Within r2SCAN, SnP3O9 (space group P312) is found to have a bulk modulus of 31.5 GPa.

Within r2SCAN, AlSiO3(OH) (space group P2_1/c) is found to have a bulk modulus of 111 GPa.